First-principles data

Ba3FeUS6 (R-3c); r²SCAN+rVV10; net moment per formula unit 0.00 μB
tetragonal CsMo2Br7 (I4_1/amd, tetragonal); r²SCAN+U+rVV10; net moment per formula unit 0.00 μB
orthorhombic MnPd2Au5 (Pbam, orthorhombic); r²SCAN; net moment per formula unit 0.00 μB
rhombohedral Cs3Mn2NiF9 (R-3m, rhombohedral); r²SCAN (remark: another spin order may be lower); net moment per formula unit 2.00 μB